formula, symmetry, case, theory, remark, result
beta-silicon nitride, -, Si-site C paired with Si-site Mg, HSE, the host may rearrange around C_Si–Mg_Si(+1), total magnetization for charge state q = +1 1 μ_B
ordered Hf0.5Zr0.5O2, "Pc, #7", "Hf-site Ga paired with Hf-site Y, alloy in an ordered configuration", HSE, the host may rearrange around Ga_Hf–Y_Hf(+2), total magnetization for charge state q = +2 2 μ_B
bixbyite yttrium oxide, -, Y-site Ge paired with a vacancy on the O sublattice, HSE, -, total magnetization for charge state q = +3 0 μ_B; total magnetization for charge state q = +1 0 μ_B; total magnetization for charge state q = -1 0 μ_B; total magnetization for charge state q = -2 1 μ_B; total magnetization for charge state q = -3 0 μ_B
monoclinic gallium oxide, -, Ga-site Zn paired with Ga-site Zn, HSE, -, total magnetization for charge state q = 0 0 μ_B; total magnetization for charge state q = -1 1 μ_B; total magnetization for charge state q = -2 0 μ_B
diamond cubic silicon, "Fd-3m, #227", vacancy paired with Li at an interstitial site, HSE, another spin is within 0.1 eV, total magnetization for charge state q = +1 2 μ_B
zincblende indium phosphide, -, In-site Be paired with P-site O, HSE, -, total magnetization for charge state q = +2 0 μ_B; total magnetization for charge state q = 0 0 μ_B
HfSiO4, I41/amd, F on O's site next to a vacancy of Hf, HSE, F_O–v_Hf(-5) has rearranged away from the named sites; the host may rearrange around F_O–v_Hf(-5); F_O–v_Hf(-5) may not be converged, total magnetization for charge state q = -5 0 μ_B
wurtzite GaN, P63mc, Zn on Ga's site next to interstitial Be, HSE, -, total magnetization for charge state q = +1 0 μ_B
monoclinic ZrO2, P21/c, La on Zr's site next to N on O's site, HSE, the host may rearrange around La_Zr–N_O(+4), total magnetization for charge state q = +4 0 μ_B